First-principles data

Cr1 Sn3 (I4/mmm) | optB88-vdW | density of states within about 0.2 eV of the Fermi level 0.522 states/eV per atom | spin polarisation near the Fermi level 12.23 %